Calculated properties

InAlMgS4 in No. 16 / r²SCAN+D3(BJ) / cell volume: 161.7 Å³ / number of atoms in the cell: 7
VTi3Si2Ge2 in No. 47 / DFT-PBEsol / cell volume: 115.8 Å³ / number of formula units Z: 1 / volume per atom: 14.47 Å³
Au8Cr in No. 139 / HSEsol / cell volume (Z = 2): 302.7 Å³
GaYI4 in No. 12 / r²SCAN+rVV10 / cell volume (12 atoms): 478.8 Å³
Al4NiRh2 in No. 166 / DFT (r2SCAN) / cell volume (hexagonal axes): 297.1 Å³ / number of formula units Z: 3
CoRu3NbHf3 in No. 38 / MACE-MPA-0 (machine-learned potential) / cell volume: 262.9 Å³ / number of atoms in the cell: 16
PbGeSe4 in No. 65 / SevenNet-0 (machine-learned potential) / cell volume (12 atoms): 345.2 Å³ / volume per atom: 28.76 Å³
SnAgNaMgS4 in No. 82 / vdW-DF3-opt2 / cell volume: 396.7 Å³ / number of atoms in the cell: 16
NbS2 (niobium disulfide) in No. 160 / DFT (r2SCAN) / cell volume (hexagonal axes, Z = 6): 366.7 Å³ / volume per atom: 20.37 Å³
rock salt indium phosphide in No. 225 / DFT-PBEsol / cell volume (8 atoms): 162.6 Å³
Tb4V2C in Fd-3m / DFT-PBE / cell volume (112 atoms): 2547 Å³
HgCd3S2Te2 in No. 160 / HISS+SOC / cell volume (hexagonal axes): 711.0 Å³ / number of atoms in the cell: 24
Nb2AsP in Pmc21 / r²SCAN+SOC / cell volume: 138.8 Å³ / number of formula units Z: 2 / volume per atom: 17.35 Å³
PdTeBr2 in No. 2 / HSE06+D3 / cell volume: 209.9 Å³ / number of formula units Z: 2
Ag2Mn6LiF18 in No. 150 / PBE+U / cell volume: 353.2 Å³ / number of formula units Z: 1
InZnBaKO4 in No. 82 / r²SCANh / cell volume (Z = 2): 264.3 Å³ / volume per atom: 16.52 Å³
Al3InAs4 in No. 38 / DFT (LDA) / cell volume: 376.6 Å³ / number of atoms in the cell: 16
Al7GaN8 in No. 6 / PET-OMAD-S+D3(BJ) (machine-learned potential) / cell volume (16 atoms): 166.3 Å³
ZnCdMgS3 in No. 36 / SevenNet-l3i5 (machine-learned potential) / cell volume: 554.7 Å³ / number of formula units Z: 4
GaCo3TaTi in No. 156 / DFT (r2SCAN) / cell volume: 78.48 Å³ / number of formula units Z: 1
NiPt2TiZr2 in No. 11 / DFT (r2SCAN) / cell volume (12 atoms): 208.4 Å³ / volume per atom: 17.36 Å³
PdCsCl3 in No. 72 / r²SCAN+rVV10 / cell volume: 1191 Å³ / number of formula units Z: 8
Cu3Y2O6 in No. 191 / r²SCAN+U / cell volume (Z = 1): 183.1 Å³
Al3Pt17Fe10 in No. 10 / DFT (r2SCAN) / cell volume (Z = 1): 427.8 Å³
BaLi2CsCl5 in No. 123 / r²SCAN+rVV10 / cell volume: 236.7 Å³ / number of formula units Z: 1 / volume per atom: 26.30 Å³
PbS in Pnma / r²SCAN+rVV10 / cell volume (Z = 4): 209.6 Å³
Cu9Mg2Sr in No. 194 / DFT (r2SCAN) / cell volume: 354.7 Å³ / number of atoms in the cell: 24
MnNa2SiSe4 in No. 81 / DFT (r2SCAN) (remark: doubtful: it relaxed to a cell whose proportions differ from the given one's by over 8%) / cell volume: 212.0 Å³ / number of atoms in the cell: 8 / volume per atom: 26.50 Å³
MgGa2Te4 in I-4 / DFT-PBEsol / cell volume (14 atoms): 440.0 Å³
SnCdLi2 in No. 225 / r²SCAN+rVV10 / cell volume: 292.6 Å³ / number of formula units Z: 4 / volume per atom: 18.29 Å³
Al2BiLaO6 in No. 44 / DFT (r2SCAN) / cell volume (20 atoms): 219.9 Å³
La2Sc4As2S in Cm / SevenNet-l3i5 (machine-learned potential) / cell volume: 434.8 Å³ / number of formula units Z: 2